formula	symmetry	system	theory	result
ordered Hf₀.₅Zr₀.₅S₃	Pm, no. 6	carriers: electrons	a calculation of masses (PBEsol's bands fitted to HSE06's, without spin-orbit coupling)	least vertical distance from the electrons' band to the next, near its edge, in HSE06, up to 5 eV 0.68 eV
ordered Sr₀.₅Ca₀.₅PbS₂	P4mm, no. 99	carriers: both	a calculation of masses (PBEsol's bands fitted to HSE06's, with spin-orbit coupling)	least vertical distance from the electrons' band to the next, near its edge, in HSE06, up to 5 eV 0.13 eV; mean hole mass in HSE06 0.23 mₑ; hole mass in HSE06, in the lightest direction 0.16 mₑ; hole mass in HSE06, in the heaviest direction 4.20 mₑ; density-of-states mass of the holes in HSE06 1.04 mₑ; assured density-of-states mass of the holes in HSE06 1.04 mₑ